Task: estimate the Boltzmann equation in PET-MAD, on a structure that the potential relaxed and DFT didn't result for Pb4TiSn2TeO13 (P21, no. 4) (temperature: 300).
Answer: relative coherence contribution to the lattice thermal conductivity at 300 K (BTE, machine-learned potential) 67.00 %, four-phonon scattering fraction for heat-carrying phonons at 300 K (BTE, MLIP) 12.0 %, phonon mean free path at which the normalized cumulative κ_L reaches 0.5 (BTE with an MLFF, T = 300 K) 1.0 nm, MLIP lattice thermal conductivity in the a direction at 300 K from the phonon BTE 0.86 W/(m·K), lattice thermal conductivity κ_b at 300 K from BTE calculations with an ML potential 0.89 W/(m·K) and lattice thermal conductivity along the c axis at 300 K (BTE, MLIP) 0.99 W/(m·K)

Task: estimate the Boltzmann equation in PET-MAD, on a structure that the potential relaxed and DFT didn't result for RaPo (Fm-3m) (temperature: 300).
Answer: relative coherence contribution to the lattice thermal conductivity at 300 K (BTE, machine-learned potential) 1.00 %, four-phonon scattering fraction for heat-carrying phonons at 300 K (BTE, MLIP) 23.0 %, phonon mean free path at which the normalized cumulative κ_L reaches 0.5 (BTE with an MLFF, T = 300 K) 25.3 nm, MLIP lattice thermal conductivity in the a direction at 300 K from the phonon BTE 4.20 W/(m·K), lattice thermal conductivity κ_b at 300 K from BTE calculations with an ML potential 4.20 W/(m·K) and lattice thermal conductivity along the c axis at 300 K (BTE, MLIP) 4.20 W/(m·K)

Task: estimate the Boltzmann equation in PET-MAD, on a structure that the potential relaxed and DFT didn't result for BaMgPt2O6 (R-3, no. 148) (temperature: 300).
Answer: relative coherence contribution to the lattice thermal conductivity at 300 K (BTE, machine-learned potential) 1.11 %, four-phonon scattering fraction for heat-carrying phonons at 300 K (BTE, MLIP) 4.7 %, phonon mean free path at which the normalized cumulative κ_L reaches 0.5 (BTE with an MLFF, T = 300 K) 36.0 nm, MLIP lattice thermal conductivity in the a direction at 300 K from the phonon BTE 12.67 W/(m·K), lattice thermal conductivity κ_b at 300 K from BTE calculations with an ML potential 12.67 W/(m·K) and lattice thermal conductivity along the c axis at 300 K (BTE, MLIP) 4.33 W/(m·K)